First-principles data

Formula & Space group & Functional & Remark & top zone-centre optical mode [cm⁻¹] \\
\hline
SrAl$_2$C$_2$ & P$\bar{3}$m1 & PBEsol & without LO-TO splitting & 558 \\
Ga$_2$AlPN$_2$ & Imm2 & PET-OMAD-S (machine-learned potential) & without LO-TO splitting & 602 \\